First-principles data

At the r2SCAN, harmonic level, Bi1 F3 O1 Pb1 (space group No. 129) shows a lowest optical phonon frequency ω_opt(Γ) in r2SCAN (< 0 if imaginary) of 32 1/cm, a highest zone-centre mode frequency from r²SCAN, neglecting LO–TO splitting of 483 1/cm, a lowest cell-doubling phonon frequency (r2SCAN, negative if imaginary) of 19 1/cm, a softest unstable phonon frequency calculated with the r2SCAN functional (negative, or 0 if there is none) of 0 1/cm, a maximum phonon frequency (r2SCAN) of 496 1/cm and a mode-averaged phonon frequency ω_avg from the r2SCAN meta-GGA of 180 1/cm.
At the r2SCAN, harmonic level, B2 Co2 Sc1 (space group No. 139) shows a lowest optical phonon frequency ω_opt(Γ) in r2SCAN (< 0 if imaginary) of 229 1/cm, a highest zone-centre mode frequency from r²SCAN, neglecting LO–TO splitting of 595 1/cm, a lowest cell-doubling phonon frequency (r2SCAN, negative if imaginary) of 145 1/cm, a softest unstable phonon frequency calculated with the r2SCAN functional (negative, or 0 if there is none) of 0 1/cm, a maximum phonon frequency (r2SCAN) of 601 1/cm and a mode-averaged phonon frequency ω_avg from the r2SCAN meta-GGA of 356 1/cm.